First-principles data

Hf₂MnO₃ in P6̄2c, #190 by PBEsol+SOC (remark: another spin order may be lower) -> magnetic moment 3.23 μB per formula unit